DFT results

| Formula | Symmetry | Theory | Result |
|---|---|---|---|
| Ti4C2ON | R-3m | r²SCAN | energy above hull 22 meV/atom; cohesive energy 6.92 eV/atom; states at Fermi level 0.42 per eV per atom; unenhanced Sommerfeld coefficient 7.84 mJ/(mol K²); density 5.15 g/cm³ |
| Ba<sub>2</sub>Sr<sub>3</sub>Al<sub>5</sub>Sn | P-6m2 | r²SCAN | energy above hull 0.0 meV/atom; cohesive energy 3.23 eV/atom; states at Fermi level 0.24 per eV per atom; unenhanced Sommerfeld coefficient 6.3 mJ/(mol K²); density 3.95 g/cm³; formation energy with spin-orbit coupling -0.440 eV/atom |
| NiCu<sub>3</sub> | P-6m2 | r²SCAN | energy above hull 29 meV/atom; cohesive energy 4.05 eV/atom; states at Fermi level 0.45 per eV per atom; unenhanced Sommerfeld coefficient 4.28 mJ/(mol K²); density 9.28 g/cm³ |
| Sc2FeCu | Fm-3m | r²SCAN | energy above hull 153 meV/atom; cohesive energy 4.21 eV/atom; states at Fermi level 0.93 per eV per atom; unenhanced Sommerfeld coefficient 8.76 mJ/(mol K²); density 5.29 g/cm³ |
| Mn<sub>3</sub>GeN | Pm-3m | r²SCAN | energy above hull 29 meV/atom; cohesive energy 4.04 eV/atom; states at Fermi level 0.43 per eV per atom; unenhanced Sommerfeld coefficient 5.00 mJ/(mol K²); density 6.51 g/cm³ |
| MnPtAl | P6<sub>3</sub>/mmc | r²SCAN | energy above hull 0.0 meV/atom; cohesive energy 5.00 eV/atom; states at Fermi level 0.31 per eV per atom; unenhanced Sommerfeld coefficient 2.22 mJ/(mol K²); density 10.29 g/cm³; formation energy with spin-orbit coupling -0.812 eV/atom |
| TaCoIr2 | P4/mmm | r²SCAN | energy above hull 5 meV/atom; cohesive energy 7.27 eV/atom; states at Fermi level 0.47 per eV per atom; unenhanced Sommerfeld coefficient 4.40 mJ/(mol K²); density 18.4 g/cm³; formation energy with spin-orbit coupling -0.542 eV/atom |
| Th2CmO6 | P-3m1 | r²SCAN | energy above hull 16 meV/atom; cohesive energy 7.42 eV/atom; states at Fermi level 0.19 per eV per atom; unenhanced Sommerfeld coefficient 0.55 ×10⁻⁴ k_B/K per atom; density 10.48 g/cm³; net moment 6 μB per formula unit |
| YCrC<sub>2</sub> | P6<sub>3</sub>/mmc | r²SCAN | energy above hull 46 meV/atom; cohesive energy 5.98 eV/atom; states at Fermi level 0.38 per eV per atom; unenhanced Sommerfeld coefficient 3.60 mJ/(mol K²); density 5.71 g/cm³ |
| BaSr<sub>3</sub>Ag | P2<sub>1</sub>/m | r²SCAN | energy above hull 48 meV/atom; cohesive energy 2.13 eV/atom; states at Fermi level 0.99 per eV per atom; unenhanced Sommerfeld coefficient 11.65 mJ/(mol K²); density 3.42 g/cm³ |
| SrMgCu2Ga2 | P-3m1 | r²SCAN | energy above hull 32 meV/atom; cohesive energy 3.16 eV/atom; states at Fermi level 0.34 per eV per atom; unenhanced Sommerfeld coefficient 4.86 mJ/(mol K²); density 5.37 g/cm³ |
| Ca2AgAl | P21/m | r²SCAN | energy above hull 60 meV/atom; cohesive energy 2.90 eV/atom; states at Fermi level 0.62 per eV per atom; unenhanced Sommerfeld coefficient 5.84 mJ/(mol K²); density 3.20 g/cm³ |
| NiPd3Si4 | P21/m | r²SCAN | energy above hull 37 meV/atom; cohesive energy 4.93 eV/atom; states at Fermi level 0.26 per eV per atom; unenhanced Sommerfeld coefficient 4.96 mJ/(mol K²); density 7.22 g/cm³ |
| Gd<sub>3</sub>Ni<sub>2</sub>Hg<sub>2</sub> | Cmmm | r²SCAN | energy above hull 12 meV/atom; cohesive energy 3.64 eV/atom; states at Fermi level 0.62 per eV per atom; unenhanced Sommerfeld coefficient 10.29 mJ/(mol K²); density 10.64 g/cm³; formation energy with spin-orbit coupling -0.497 eV/atom |
| Ni<sub>2</sub>GeSe<sub>3</sub> | P-3m1 | r²SCAN+rVV10 | energy above hull 86 meV/atom; cohesive energy 3.93 eV/atom; states at Fermi level 0.33 per eV per atom; unenhanced Sommerfeld coefficient 4.68 mJ/(mol K²); density 6.76 g/cm³ |
| Hf5Fe4Ni | P4/mmm | r²SCAN | energy above hull 65 meV/atom; cohesive energy 5.70 eV/atom; states at Fermi level 0.43 per eV per atom; unenhanced Sommerfeld coefficient 10.1 mJ/(mol K²); density 12.53 g/cm³; formation energy with spin-orbit coupling -0.200 eV/atom |